Calculated properties

Compound, Symmetry, Case, Theory, Remark, Result
CIPS (InCuP2S6), Cc, -, r²SCAN+rVV10 and r²SCAN, -, electron Frohlich coupling 0.782; electron polaron binding 19 meV; electron polaron mass 0.38 m_e; mean longitudinal polar phonon 25 meV
"Ga0.5In0.5As/Al0.625Ga0.375As0.625Sb0.375 interface, coherently strained to (001)-oriented InP", -, -, HSE06 + SOC, -, electron barrier from the first layer into the second 0.914 eV; hole barrier from the first layer into the second -0.0269 eV; calculated first layer's gap 0.652 eV; calculated second layer's gap 1.54 eV
Sr-Pt-Zn compound Sr4Pt3Zn, Pmm2, -, DFT-r2SCAN, -, reflectance (450 nm) 44 %; reflectance (550 nm) 45 %; reflectance (633 nm) 43 %; reflectance (650 nm) 43 %
AsTe, P-3m1, electrons in the conduction band, r²SCAN + SOC, "The undoped crystal's own electrons and holes change the coefficient by 10 μV/K or more up to 10²⁰ per cm³ at 300 K, up to 10²⁰ at 600 K and up to 10²⁰ at 900 K, and the second set's often at heavier doping and lower temperature too. Those values hang on the overlap, and on giving electrons and holes the same relaxation time. r2SCAN can close a real gap", Seebeck coefficient at 300 K (doping 1e+18 per cm³) -41 μV/K; Seebeck coefficient at 300 K (doping 1e+19 per cm³) -72 μV/K; Seebeck coefficient at 300 K (doping 1e+20 per cm³) -113 μV/K; Seebeck coefficient at 300 K (doping 1e+21 per cm³) -45 μV/K
Ga3AsSb2, P3m1, -, DFT (LDA), -, density of states within about 0.2 eV of the Fermi level 0.035 states/eV per atom
Al2InBN4, P-42m, +2.4% uniaxial deformation along [001], PET-OMAD-S (machine-learned potential), -, "energy relative to the unstrained cell 3.708 meV/atom; uniaxial stress, positive in tension 5.205 GPa"
CoNi6Cu2, P-6m2, -, DFT-r2SCAN, -, quadrupole coupling size (Cu) 1.86 MHz; highest NQR line (Cu) 0.931 MHz
cesium lithium zirconium fluoride (CsLiZrF6), P312, -, DFT-r2SCAN, -, volume 18.5 Å³ per atom
nickel cobalt telluride (NiCo3Te8), C2/m, -, r²SCAN+rVV10, -, magnetic moment 0.00 μB per atom
fcc Pt(100) with a cubic ScSe(100) overlayer, -, -, r²SCAN+rVV10, -, work of separation 3.75 J/m²; shortest distance across 2.76 Å; contact potential -2.86 eV
Ca-La compound Ca2La3, R-3m, -, DFT-r2SCAN, -, resistivity times mean free path along worst axis 27.8 ×10⁻¹⁶ Ω m²; spin polarisation of current -16 %
Ge2SiAs3, C2/m, "Te_As center, 4i site at (0.34, 0, 0.95), under the growth conditions most favorable for the defect", r²SCAN+rVV10 with HSE06 band edges, further charges may be stable, formation energy with Fermi level at valence band top (charge +1) 0.24 eV; formation energy with Fermi level at valence band top (charge -1) 2.35 eV; formation energy with Fermi level at valence band top (charge -2) 4.08 eV